La3Ir2Sn4 (C2/m, monoclinic); r²SCAN; volume-normalized absorption cross section of a small nanosphere in water (400–700 nm) 15 μm²/μm³; volume-normalized absorption cross section of a small nanosphere in water (700–1350 nm) 5.7 μm²/μm³
KCuPaS4 (P2_1/m, monoclinic); r²SCAN; volume-normalized absorption cross section of a small nanosphere in water (400–700 nm) 19 μm²/μm³; volume-normalized absorption cross section of a small nanosphere in water (700–1350 nm) 4.9 μm²/μm³
Y3NiPt2In3 (P-62m, hexagonal); r²SCAN; volume-normalized absorption cross section of a small nanosphere in water (400–700 nm) 16 μm²/μm³; volume-normalized absorption cross section of a small nanosphere in water (700–1350 nm) 6.3 μm²/μm³
ordered In0.25Ga0.75 (Cmcm, orthorhombic); r²SCAN; volume-normalized absorption cross section of a small nanosphere in water (400–700 nm) 3.5 μm²/μm³; volume-normalized absorption cross section of a small nanosphere in water (700–1350 nm) 1.2 μm²/μm³
Sr2Zn3Ge (Pmm2, orthorhombic); r²SCAN; volume-normalized absorption cross section of a small nanosphere in water (400–700 nm) 25 μm²/μm³; volume-normalized absorption cross section of a small nanosphere in water (700–1350 nm) 9.0 μm²/μm³
Sr3Pd7In2 (R-3m, rhombohedral); r²SCAN; volume-normalized absorption cross section of a small nanosphere in water (400–700 nm) 22 μm²/μm³; volume-normalized absorption cross section of a small nanosphere in water (700–1350 nm) 6.1 μm²/μm³
Sc2RhAs2 (P6_3/mmc, hexagonal); r²SCAN; volume-normalized absorption cross section of a small nanosphere in water (400–700 nm) 12 μm²/μm³; volume-normalized absorption cross section of a small nanosphere in water (700–1350 nm) 5.9 μm²/μm³
DyNiGe2 (Cmcm, orthorhombic); r²SCAN; volume-normalized absorption cross section of a small nanosphere in water (400–700 nm) 15 μm²/μm³; volume-normalized absorption cross section of a small nanosphere in water (700–1350 nm) 6.7 μm²/μm³
Ag2AuGeTe4 (I-42m, tetragonal); r²SCAN+rVV10; volume-normalized absorption cross section of a small nanosphere in water (400–700 nm) 13 μm²/μm³; volume-normalized absorption cross section of a small nanosphere in water (700–1350 nm) 11 μm²/μm³
BaPd3As (P4/nmm, tetragonal); r²SCAN; volume-normalized absorption cross section of a small nanosphere in water (400–700 nm) 18 μm²/μm³; volume-normalized absorption cross section of a small nanosphere in water (700–1350 nm) 6.3 μm²/μm³
Ni6In2C (Fm-3m, cubic); r²SCAN; volume-normalized absorption cross section of a small nanosphere in water (400–700 nm) 22 μm²/μm³; volume-normalized absorption cross section of a small nanosphere in water (700–1350 nm) 6.8 μm²/μm³
CaMg2 (I4/mmm, tetragonal); r²SCAN; volume-normalized absorption cross section of a small nanosphere in water (400–700 nm) 20 μm²/μm³; volume-normalized absorption cross section of a small nanosphere in water (700–1350 nm) 3.9 μm²/μm³
SrAlBi (Pnma, orthorhombic); r²SCAN+rVV10; volume-normalized absorption cross section of a small nanosphere in water (400–700 nm) 12 μm²/μm³; volume-normalized absorption cross section of a small nanosphere in water (700–1350 nm) 3.0 μm²/μm³
CaNiIrGe2 (I-4m2, tetragonal); r²SCAN; volume-normalized absorption cross section of a small nanosphere in water (400–700 nm) 19 μm²/μm³; volume-normalized absorption cross section of a small nanosphere in water (700–1350 nm) 6.9 μm²/μm³
Ti4P3 (I-43d, cubic); r²SCAN; volume-normalized absorption cross section of a small nanosphere in water (400–700 nm) 17 μm²/μm³; volume-normalized absorption cross section of a small nanosphere in water (700–1350 nm) 4.4 μm²/μm³
MnFeSi4 (P4/mmm); r²SCAN; volume-normalized absorption cross section of a small nanosphere in water (400–700 nm) 7.7 μm²/μm³; volume-normalized absorption cross section of a small nanosphere in water (700–1350 nm) 4.2 μm²/μm³
Tm5Pt3 (P63/mcm); r²SCAN; volume-normalized absorption cross section of a small nanosphere in water (400–700 nm) 21 μm²/μm³; volume-normalized absorption cross section of a small nanosphere in water (700–1350 nm) 4.8 μm²/μm³
ScAg3Zn4 (P4/mmm); r²SCAN; volume-normalized absorption cross section of a small nanosphere in water (400–700 nm) 16 μm²/μm³; volume-normalized absorption cross section of a small nanosphere in water (700–1350 nm) 5.0 μm²/μm³
V4WIr5 (P4/mmm, tetragonal); r²SCAN; volume-normalized absorption cross section of a small nanosphere in water (400–700 nm) 7.5 μm²/μm³; volume-normalized absorption cross section of a small nanosphere in water (700–1350 nm) 4.5 μm²/μm³
Zr2CuSi2 (C2/m, monoclinic); r²SCAN; volume-normalized absorption cross section of a small nanosphere in water (400–700 nm) 13 μm²/μm³; volume-normalized absorption cross section of a small nanosphere in water (700–1350 nm) 4.9 μm²/μm³
Sc3NiCu2Al3 (P-62m, hexagonal); r²SCAN; volume-normalized absorption cross section of a small nanosphere in water (400–700 nm) 17 μm²/μm³; volume-normalized absorption cross section of a small nanosphere in water (700–1350 nm) 5.3 μm²/μm³
Sc4MgPtCu2 (R-3m, rhombohedral); r²SCAN; volume-normalized absorption cross section of a small nanosphere in water (400–700 nm) 24 μm²/μm³; volume-normalized absorption cross section of a small nanosphere in water (700–1350 nm) 7.2 μm²/μm³
Ba3Ag4Al4 (I-43m); r²SCAN; volume-normalized absorption cross section of a small nanosphere in water (400–700 nm) 20 μm²/μm³; volume-normalized absorption cross section of a small nanosphere in water (700–1350 nm) 6.1 μm²/μm³
Ca2Zn3Sn (Fmmm, orthorhombic); r²SCAN; volume-normalized absorption cross section of a small nanosphere in water (400–700 nm) 23 μm²/μm³; volume-normalized absorption cross section of a small nanosphere in water (700–1350 nm) 4.6 μm²/μm³
CaIr2Zn2B (P4/mmm, tetragonal); r²SCAN; volume-normalized absorption cross section of a small nanosphere in water (400–700 nm) 15 μm²/μm³; volume-normalized absorption cross section of a small nanosphere in water (700–1350 nm) 7.1 μm²/μm³
Ca2Ni2P (C2/c, monoclinic); r²SCAN; volume-normalized absorption cross section of a small nanosphere in water (400–700 nm) 21 μm²/μm³; volume-normalized absorption cross section of a small nanosphere in water (700–1350 nm) 5.6 μm²/μm³
Hf4Se (I-42d, tetragonal); r²SCAN; volume-normalized absorption cross section of a small nanosphere in water (400–700 nm) 13 μm²/μm³; volume-normalized absorption cross section of a small nanosphere in water (700–1350 nm) 4.0 μm²/μm³
Ca3Ni4Ge4 (Immm, orthorhombic); r²SCAN; volume-normalized absorption cross section of a small nanosphere in water (400–700 nm) 28 μm²/μm³; volume-normalized absorption cross section of a small nanosphere in water (700–1350 nm) 7.2 μm²/μm³
Pt3Cu2Zn (P-3m1, trigonal); r²SCAN; volume-normalized absorption cross section of a small nanosphere in water (400–700 nm) 17 μm²/μm³; volume-normalized absorption cross section of a small nanosphere in water (700–1350 nm) 4.7 μm²/μm³
La4SiAsSe2 (P2/m, monoclinic); r²SCAN+rVV10; volume-normalized absorption cross section of a small nanosphere in water (400–700 nm) 12 μm²/μm³; volume-normalized absorption cross section of a small nanosphere in water (700–1350 nm) 7.6 μm²/μm³
SrPd2SbAs (P4/nmm); r²SCAN; volume-normalized absorption cross section of a small nanosphere in water (400–700 nm) 35 μm²/μm³; volume-normalized absorption cross section of a small nanosphere in water (700–1350 nm) 5.0 μm²/μm³
VMnNi6 (P4/mmm, tetragonal); r²SCAN; volume-normalized absorption cross section of a small nanosphere in water (400–700 nm) 9.1 μm²/μm³; volume-normalized absorption cross section of a small nanosphere in water (700–1350 nm) 2.4 μm²/μm³